triclinic Sn$_{2}$TiRbCl$_{8}$ [No. 2] by r²SCAN+U+rVV10 → site moments (Ti) 0.81 μB
orthorhombic VRh$_{2}$Si [No. 63] by DFT-r2SCAN → bulk modulus 224 GPa
rhombohedral TiMgN$_{2}$ [No. 166], hole carriers by HSE06 + SOC → Seebeck coefficient at 300 K (doping 1e+18 per cm³) 488 μV/K, Seebeck coefficient at 300 K (doping 1e+19 per cm³) 295 μV/K, Seebeck coefficient at 300 K (doping 1e+20 per cm³) 127 μV/K, Seebeck coefficient at 300 K (doping 1e+21 per cm³) 51 μV/K
monoclinic AmKSiSe$_{4}$ [No. 4] by r²SCAN+rVV10 → mean Bader basin volume (K) 22.1 Å³, mean Bader basin volume (Am) 21.3 Å³, mean Bader basin volume (Si) 7.8 Å³, mean Bader basin volume (Se) 36.6 Å³